First-principles data

Formula; Space group; Case; Theory; Remark; Result
Ag₂AuZr; I4̄m2, No. 119; -; r²SCAN+SOC; -; "density of states within about 0.2 eV of the Fermi level 0.617 states/eV per atom; mean Fermi velocity 4.223 10⁵ m/s"
BiPd₂; I4/mmm, No. 139; -; r2SCAN; -; "wavelength (dip in reflectance) 540 nm; reflectance (dip in reflectance) 51 %"
AgCaAs(101̄0) surface; P6̄2m, No. 189; top layer Ag, then As and, on the other side, top layer AgCaAs, then Ag; r2SCAN; -; "mean surface energy 1.02 J/m²; mean tensile surface stress averaged over directions 0.1 N/m"
Ru₂LaB₂; -; slab cut parallel to the (010) plane, thickness ≈ 9 Å, Y substituted for the outermost La; r2SCAN; -; work function 4.19 eV
IrTiSr₂O₆; C2/m, No. 12; evaluated at temperature T = 600 K; r2SCAN; -; "frequency below which heat is carried in 100 nm grains (50%) 99 cm-1; frequency below which heat is carried in 100 nm grains (90%) 294 cm-1"
ML α-In₂Se₃ (octahedral In down)/Ni(100); -; -; r²SCAN+rVV10; the sheet didn't stay whole; "unrelaxed work of separation 4.70 J/m²; spacing 1.57 Å; work function of the contact 5.09 eV; change of vacuum level on adding the sheet -0.835 eV"
K2CdSb(SH)S3; P-1; -; r²SCAN+rVV10; -; "mean phonon frequency (K) 104 cm-1; mean phonon frequency (Cd) 100 cm-1; mean phonon frequency (Sb) 125 cm-1; mean phonon frequency (H) 1137 cm-1; mean phonon frequency (S) 202 cm-1"
antiperovskite AlTi₃C; -; ε_biax = +2.4% in the (001) plane; r2SCAN; -; lowest optical phonon at the zone centre (negative if imaginary) 206.1 cm⁻¹
Sr4InAl; P-1; -; r2SCAN; -; states at the Fermi level 0.42 per eV per atom
In₂Zn₄Sc₃; C2/m, No. 12; -; r2SCAN; -; calculated band gap 0.00 eV
ordered Mg₀.₅Zn₀.₅S; I4̄2d, No. 122; P = 3 GPa; r²SCAN+D3(BJ); -; calculated band gap 3.59 eV
Co₃RuNbTa; R3m, No. 160; ε_biax = +1.6% in the (112̄0) plane; PBEsol; -; "density of states within about 0.2 eV of the Fermi level 1.489 states/eV per atom; spin polarisation near the Fermi level -2.68 %; largest spin moment on one atom 0.276 μB; energy relative to the unstrained cell 8.614 meV/atom; mean in-plane stress, positive in tension 6.857 GPa"
Pd₃NiSi₄; P2₁/m, No. 11; evaluated at temperature T = 600 K; r2SCAN; "metallic, and in good metals electrons carry most of the heat; by r2SCAN, their part is 44 W/(m K) at 300 K; the lattice part leaves out scattering by electrons, so may be too high"; "lattice thermal conductivity (a) 2.7 W/(m K); lattice thermal conductivity (b) 2.3 W/(m K); lattice thermal conductivity (c) 2.3 W/(m K)"
Bi₆La₅Ba; C2/m, No. 12; -; r²SCAN+rVV10; -; formation energy -1.23 eV per atom
IrNa₃Cl₇; Cm, No. 8; -; r²SCAN+rVV10; -; "mean Bader basin volume (Na) 9.7 Å³; mean Bader basin volume (Ir) 14.1 Å³; mean Bader basin volume (Cl) 32.1 Å³"
Sr₂TiO₉P₂; Cc, No. 9; point defect Srᵢ, defect formation energy minimized over growth conditions; r²SCAN with HSE06 band edges; further charges may be stable; "formation energy with Fermi level at valence band top (charge +2) -1.79 eV; formation energy with Fermi level at valence band top (charge +1) 1.37 eV"